1. amorphous Ge23Sb18Te48Se11: r2SCAN+rVV10 (remark: a learned potential made the glass) density d 5.48 g/cm³
2. SrMgNiF6 in P-31c: r2SCAN+U frequency of the highest phonon mode 536 1/cm, frequency of the highest longitudinal optical (LO) mode at the Γ point 535 1/cm, average phonon frequency 273 1/cm, θD (from mean phonon frequency) 523 K, largest gap in the phonon spectrum 10 1/cm, ZPE 50.7 meV/atom
3. Al2Ta2Ti in P4/mbm, lattice fixed to that of TiMo2Al2: r²SCAN K0 221 GPa
4. Ag2InSn in P4/mmm: r²SCAN formation energy from the elements 0.09 eV per atom